Calculated properties

- Ru4Al13 in C2/m: r2SCAN meta-GGA ratio of bulk modulus to shear modulus 1.63, longitudinal sound velocity 7.32 km s⁻¹, speed of sound (transverse waves) 4.25 km s⁻¹, mean sound speed 4.72 km s⁻¹, T<sub>D</sub> 565 K, minimum phonon thermal conductivity 1.4 W/m-K
- orthorhombic ordered NaAlTe<sub>0.5</sub>S<sub>1.5</sub> in Fmm2: HSE06 hybrid DFT calculated lowest direct bandgap 3.86 eV